DFT results

[r2SCAN+rVV10] Re2Os in P63/mmc: net magnetic moment μ = 0.00 μB/atom
[r2SCAN+U] CoCrZrO5 in Cc, #9: crystallographic density Dx = 5.33 g/cm3
[r²SCAN] BaRu2C2 in Fddd, #70: absolute value of the nuclear quadrupole coupling constant of ruthenium = 71.3 MHz, highest pure quadrupole resonance frequency of ruthenium = 19.9 MHz, main component Vzz of the EFG tensor at C = 1.44 ×10²¹ V/m², ηQ(C) = 0.79
[r²SCAN] Ni5Pt4 in C2/m, #12: volume per atom = 12.9 Å³ per atom
[r2SCAN+U+rVV10] CsLiMnCl4 in P21/m, #11: E_hull = 94 meV atom⁻¹, crystallographic density Dx = 2.92 g/cm3
[r²SCAN] Ca6CuZn5 in Cmmm, #65: g(EF) = 0.62 per eV per atom
[HSE] Sr2RuC18H18Br6 in P-3: theoretical min. direct gap = 2.58 eV, theoretical Eg^SOC = 2.46 eV
[r2SCAN with HSE06 band edges] Nd(IO3)3 in P21/c, #14, oxygen vacancy, site 4e at 0.33 0.59 0.88 (remark: further charges may be stable): unpaired electron number in the q = +2 state = 0.00, unpaired electron number in the q = +1 state = 1, unpaired electron number in the q = 0 state = 0.00